formula & symmetry & theory & remark & result \\
\hline
Sn2S3Se & P3m1 & LDA & - & volume of the unit cell 130.7 Å³; number of atoms in the cell 6 \\
stannic sulfide (SnS2) & I-42d & PET-OMat-S+D3(BJ) (machine-learned potential) & doubtful: it relaxed to a cell whose proportions differ from the given one's by over 8% & volume of the conventional unit cell 316.3 Å³; number of formula units Z 4 \\